Crystal & Space group & System & Method & max. long-lived d moment (PM state) [μ_B] & Largest instantaneous d-shell magnetic moment [μ_B] & Quasi-particle mass in units of the bare band mass \\
\hline
MgVBr6 (magnesium vanadium bromide) & R-3 & +3% biaxial (0001) strain at constant perpendicular cell length & PBEsol+DMFT & 1.198 & 1.865 & 2.446 \\